Computed values

With r²SCAN+rVV10, we obtain for KCu₂PdBr₈ (space group P-1) a conventional cell volume of 348.8 Å³ and a number of atoms in the cell of 12.